Crystal  Symmetry  Theory  Remark  Result
Li2Bi2TeSe3  R-3m  r2SCAN+rVV10  -  net magnetic moment 0.00 μB/formula unit
Zr2FeIr3  R-3m  DFT (r2SCAN)  -  magnetic moment 0.00 μB per formula unit
TmCd3  Pm-3m  DFT (r2SCAN)  another spin order may be lower  magnetic moment 1.35 μB per formula unit
K2MoBr6  R-3  HSE12s  another spin order may be lower  total magnetic moment per formula unit 2.00 μB
RbBaLuTeO6  F-43m  DFT (r2SCAN)  -  total magnetic moment per formula unit 0.00 μB
Nb4VN5  C2/m  DFT (r2SCAN)  not the ground state  magnetic moment 1.55 μB per formula unit
LiMgPdGa  F-43m  DFT (r2SCAN)  -  total spin moment 0.00 μB/formula unit
CaLaOsO6  P312  DFT (r2SCAN)  -  magnetic moment 1.00 μB/formula unit
vacancy-ordered double perovskite Rb2MoBr6  -  DFT (PBEsol)  -  total magnetic moment per formula unit 2.00 μB
RbLiO  Cmce  optB86b-vdW  -  total magnetic moment per formula unit 0.00 μB
Na6MnO4  P6_3mc  DFT (r2SCAN)  -  magnetic moment per formula unit 0.00 μB
SrLaAl4  R-3m  DFT (PBEsol)  -  total spin moment per formula unit 0.00 μB
LiLa(CN2)2  P2_1/m  DFT (r2SCAN)  -  total spin moment 0.00 μB/formula unit
Mn2I3Cl  C2  r2SCAN+U+rVV10  -  total magnetic moment 0.00 μB per formula unit
LaCoSn2  P4/nmm  r2SCAN+rVV10  -  total magnetic moment 0.00 μB per formula unit
YbNiC2  Amm2  DFT (r2SCAN)  4f moments left out  total magnetic moment 0.00 μB per formula unit